Task: estimate the HSE06 result for Li$_2$SrNpBr$_8$ [P-1].
Answer: calculated least direct gap 2.91 eV

Q: What does HSE06 give for ordered Ta$_{0.5}$Nb$_{0.5}$O$_2$ [C2/m]?
A: The calculated least direct gap is 1.14 eV.

Q: What does HSE06 give for CrRh$_2$S$_4$ [P4$_1$22]?
A: The calculated least direct gap is 0.18 eV.

Task: estimate the r2SCAN result for CsCaWReO8 [P2/c].
Answer: calculated least direct gap 3.47 eV

Q: What does r2SCAN give for InS$_2$BrO$_8$ [C2/m]?
A: The calculated least direct gap is 2.79 eV.

Q: What does r2SCAN+rVV10 give for TlBeCl$_3$ [C2/m]?
A: The calculated least direct gap is 4.35 eV and the calculated band gap with spin-orbit coupling is 3.98 eV.

Task: estimate the HSE06+D3 result for RbInIBr [Pnma].
Answer: calculated least direct gap 1.52 eV and density 4.36 g/cm³

Task: estimate the HSE06 result for Al$_4$SnO$_7$ [Pmn2$_1$].
Answer: calculated least direct gap 5.08 eV, calculated band gap with spin-orbit coupling 4.65 eV and calculated least direct gap with spin-orbit coupling 5.06 eV